Calculated properties

Sc6RhCu2 in Immm was studied in r²SCAN, where its unit cell volume equals 702.0 Å³ and its number of atoms in the cell equals 36. Within HSE06+D3, GaO3Sb in Pnma, #62 is found to have a unit-cell volume of 239.8 Å³ and a number of formula units Z of 4. Within PET-OMat-S (machine-learned potential), TaNb3W4 in I4mm is found to have a cell volume of 274.0 Å³, a number of formula units Z of 2 and a volume per atom of 17.12 Å³. CdHgS2 in Cm, #8 was studied in GGA-PBEsol, where its unit-cell volume equals 402.5 Å³, its number of formula units Z equals 4 and its volume per atom equals 25.16 Å³. Within GGA-PBE, H4Mn3O9Si2 in P31m, #157 is found to have a unit cell volume of 196.0 Å³ and a number of atoms in the cell of 18. Within GGA-PBEsol, SnHfS4 in Cmmm is found to have a cell volume of 269.9 Å³ and a number of atoms in the cell of 12. AgSbSn2 in R3m, #160 was studied in PET-OMAD-S (machine-learned potential), where its unit cell volume (hexagonal axes, Z = 3) equals 310.9 Å³. Within PET-MAD-S 1.6 (machine-learned potential), Ag4CuZn5 in P4/mmm is found to have a cell volume V of 149.2 Å³ and a number of atoms in the cell of 10. Within PET-MAD-S 1.6 (machine-learned potential), PtSi2Ti2 in C2/m, #12 is found to have a conventional cell volume (10 atoms) of 149.5 Å³. Within r²SCAN, Ru2ZrPb in Fm-3m is found to have a unit-cell volume (16 atoms) of 276.3 Å³ and a volume per atom of 17.27 Å³. RuScZn5 in P4/mmm, #123 was studied in r²SCAN, where its conventional cell volume (7 atoms) equals 116.2 Å³ and its volume per atom equals 16.60 Å³. Within PET-OMat-S (machine-learned potential), CdHg5S2Te4 in P3m1 is found to have a cell volume V (Z = 1) of 401.4 Å³ and a volume per atom of 33.45 Å³. In7P4As2Sb in R3m was studied in GGA-PBEsol, where its unit cell volume (hexagonal axes) equals 1152 Å³, its number of formula units Z equals 3 and its volume per atom equals 27.42 Å³. Within r2SCAN+rVV10, Sb2Se7V in P-1, #2 is found to have a unit-cell volume (40 atoms) of 1043 Å³. N2SiZn in I-42d, #122 was studied in PET-MAD-S 1.6+D3(BJ) (machine-learned potential), where its cell volume V equals 162.0 Å³, its number of formula units Z equals 4 and its volume per atom equals 10.12 Å³. Within GGA-PBE, InP is found to have a unit cell volume (8 atoms) of 212.2 Å³. Within SevenNet-0 (machine-learned potential), CdMg2O8Zn5 in R3m, #160 is found to have a unit cell volume (hexagonal axes) of 619.3 Å³ and a number of atoms in the cell of 48. CuIn2Mg in P4mm, #99 was studied in r²SCAN, where its unit-cell volume (Z = 1) equals 81.24 Å³ and its volume per atom equals 20.31 Å³. Within HSE, Ge5P4Pd2Si in P1, #1 is found to have a unit cell volume of 219.1 Å³ and a number of atoms in the cell of 12. Within vdW-DF-cx, C2NbTa in P4/mmm, #123 is found to have a unit cell volume of 44.48 Å³, a number of formula units Z of 1 and a volume per atom of 11.12 Å³. AsGa3N4 in P3m1 was studied in GGA-PBEsol, where its volume of the unit cell equals 99.09 Å³ and its number of formula units Z equals 1. BrClO2Pb2Zn in Cm, #8 was studied in rVV10, where its volume of the conventional unit cell (Z = 2) equals 301.9 Å³. Within r²SCAN, RbKH2I4 in I422 is found to have a unit-cell volume of 1754 Å³ and a number of atoms in the cell of 48. Within r²SCAN, BaCo2GeAs in I4mm is found to have a conventional cell volume (Z = 2) of 199.3 Å³.